Calculated properties

Ca3Hf3WN8 [R-3m] by r2SCAN -> pressure coefficient of the band gap dE_g/dP -8.5 meV/GPa, computed band gap volume deformation potential 1.45 eV, computed aV (lowest direct gap) 1.45 eV, bulk modulus 170 GPa